First-principles data

ScBa$_3$Te$_5$ [P6$_3$/mcm, hexagonal]
functional: r2SCAN+rVV10
unit cell volume: 617.0 Å³
number of formula units Z: 2

Sr2La6Cu7FeO20 [Pm]
functional: r2SCAN+U
cell volume V (Z = 1): 450.0 Å³

La6Al3Ga2Ge [C2]
functional: DFT-PBEsol
conventional cell volume (Z = 2): 650.6 Å³
volume per atom: 27.11 Å³

InSmS$_3$ [Pmc2$_1$, orthorhombic]
functional: r2SCAN+rVV10
volume of the unit cell (10 atoms): 230.3 Å³